| Compound | Space group | Method | Result |
|---|---|---|---|
| Sc₃Pt₂Ga₄ | C2/m, #12 | DFT-r2SCAN | 4p orbital population per Ga atom (occupied states) 2.4; Ga 4p-band center vs. EF (occupied states) -3.12 eV |
| alpha-NaFeO2-type SrHfN₂ | - | DFT-r2SCAN | 5d orbital population per Hf atom (occupied states) 2.0; occupied Hf 5d band center relative to the valence band maximum -2.77 eV; 2p orbital population per N atom (occupied states) 4.4; occupied N 2p band center relative to the valence band maximum -2.17 eV |
| Y2SnGe | P21/m | DFT-r2SCAN | 4s orbital population per Ge atom (occupied states) 1.4; Ge 4s-band center vs. EF (occupied states) -8.70 eV; 4p orbital population per Ge atom (occupied states) 3.0; Ge 4p-band center vs. EF (occupied states) -2.63 eV |
| BaAu10Al2 | Fmmm | DFT-r2SCAN | 5p orbital population per Ba atom (occupied states) 6.0; Ba 5p-band center vs. EF (occupied states) -13.60 eV; 5d orbital population per Au atom (occupied states) 9.7; Au 5d-band center vs. EF (occupied states) -4.71 eV; 3p orbital population per Al atom (occupied states) 2.6; Al 3p-band center vs. EF (occupied states) -4.66 eV |
| C₁₂H₁₄Cl₂N₂O₈ | P-1, #2 | r2SCAN+rVV10 | 2p orbital population per N atom (occupied states) 3.1; occupied N 2p band center relative to the valence band maximum -6.15 eV; 3p orbital population per Cl atom (occupied states) 1.4; occupied Cl 3p band center relative to the valence band maximum -6.99 eV |
| La4GeSbN | Cmcm | r2SCAN+rVV10 | 2p orbital population per N atom (occupied states) 3.8; N 2p-band center vs. EF (occupied states) -3.25 eV |
| VSi₂ | Fddd, #70 | DFT-r2SCAN | 3d orbital population per V atom (occupied states) 4.3; V 3d-band center vs. EF (occupied states) -2.22 eV; 3p orbital population per Si atom (occupied states) 2.8; Si 3p-band center vs. EF (occupied states) -4.98 eV |
| Hf₂ZnIn | P4/mmm, #123 | DFT-r2SCAN | 5p orbital population per In atom (occupied states) 2.3; In 5p-band center vs. EF (occupied states) -3.17 eV |